Computed values

- magnesium scandium nitride (MgSc$_{2}$N) [R$\bar{3}$m]: PBEsol cell volume (hexagonal axes, 12 atoms) 207.4 Å³
- AuYSTe [R$\bar{3}$m]: PET-OMAD-S (machine-learned potential) cell volume (hexagonal axes) 590.3 Å³, number of formula units Z 6
- Hf6InN [R-3]: r²SCAN cell volume (hexagonal axes) 471.4 Å³, number of atoms in the cell 24
- cesium sodium indium chloride (Cs$_{2}$NaInCl$_{6}$) [Fm$\bar{3}$m]: PBE cell volume (Z = 4) 1242 Å³
- TlYO2 [P63/mmc]: HSE06 cell volume (Z = 2) 134.8 Å³
- SnHfP$_{2}$I$_{2}$ [Pm]: PBE+D3(BJ) cell volume (6 atoms) 165.5 Å³, volume per atom 27.58 Å³
- Mo$_{2}$W$_{2}$Si$_{7}$Ge [I4mm]: optB88-vdW cell volume 338.0 Å³, number of formula units Z 2
- Mg$_{7}$S$_{5}$SeTe [R3m]: MACE-MPA-0 (machine-learned potential) cell volume (hexagonal axes, 42 atoms) 810.4 Å³, volume per atom 19.29 Å³
- copper disulfide (CuS$_{2}$) [P6$_{3}$/mmc]: PBE+D3(BJ) cell volume 104.1 Å³, number of formula units Z 2
- BST50 (BaSrTi$_{2}$O$_{6}$) [Pmm2]: PBEsol cell volume (10 atoms) 122.3 Å³
- L12 Co$_{3}$Pt: r²SCAN cell volume 48.76 Å³, number of atoms in the cell 4
- hexaindium heptasulfide (In$_{6}$S$_{7}$) [P2$_{1}$/m]: rev-vdW-DF2 cell volume (Z = 2) 605.3 Å³
- KSrNb2O6 [P4/mmm]: r²SCAN cell volume 129.5 Å³, number of atoms in the cell 10, volume per atom 12.95 Å³
- CaNbSbO6 [Cm]: MACE-MPA-0 (machine-learned potential) cell volume (18 atoms) 260.6 Å³
- Mn2RhIr [I4/mmm]: r²SCAN cell volume (8 atoms) 108.4 Å³
- Sn$_{2}$GeO$_{4}$ [Pc]: r2SCAN+rVV10 cell volume (14 atoms) 222.3 Å³
- CaInBr6 [Fm-3m]: PBEsol cell volume (Z = 4) 1319 Å³
- ScZn3Ag4 [Im-3m]: PBE cell volume 277.1 Å³, number of atoms in the cell 16
- zirconium selenide (Zr$_{2}$Se) [Pnnm]: r2SCAN+rVV10 cell volume (Z = 12) 722.9 Å³
- B2 ScMg [Pm$\bar{3}$m]: LDA cell volume 43.09 Å³, number of formula units Z 1
- barium strontium titanium oxide (Ba$_{2}$SrTi$_{3}$O$_{9}$) [Amm2]: rigid-ion Morse (force field) (remark: doubtful) cell volume 377.3 Å³, number of formula units Z 2
- calcium tin lead telluride (Ca$_{3}$Sn$_{2}$PbTe$_{6}$) [C2/m]: HSE06 cell volume (Z = 2) 787.8 Å³, volume per atom 32.83 Å³
- Zr2Rh3Si4 [Cmce]: r²SCAN cell volume (36 atoms) 539.3 Å³
- LaY2Al3 [P4/mmm]: r²SCAN cell volume 148.7 Å³, number of atoms in the cell 6
- Mo-Ru compound Mo$_{2}$Ru [Fm$\bar{3}$m]: SevenNet-l3i5 (machine-learned potential) cell volume 221.2 Å³, number of atoms in the cell 12, volume per atom 18.44 Å³
- luberoite (Pt$_{5}$Se$_{4}$): PET-MAD-S 1.6 (machine-learned potential) cell volume (Z = 2) 339.2 Å³
- calcium phosphide (CaP$_{4}$) [P2$_{1}$/c]: r²SCAN cell volume (10 atoms) 231.8 Å³
- cadmium(II) chloride (CdCl$_{2}$) [Fm$\bar{3}$m]: PET-MAD-S 1.6+D3(BJ) (machine-learned potential) cell volume (12 atoms) 272.8 Å³
- Sn₄AuTe₂Se [P2/m, monoclinic]: r2SCAN+rVV10 cell volume 218.4 Å³, number of atoms in the cell 8
- K4SeS3 [P3m1]: r2SCAN+D3(BJ) cell volume 239.6 Å³, number of formula units Z 1, volume per atom 29.94 Å³
- GaAl3As4 [P63mc]: r2SCAN+rVV10 cell volume 362.7 Å³, number of atoms in the cell 16
- beryllium nitride (Be$_{3}$N$_{2}$) [P6$_{3}$/mmc]: PBEsol+D3(BJ) cell volume (Z = 2) 67.35 Å³, volume per atom 6.735 Å³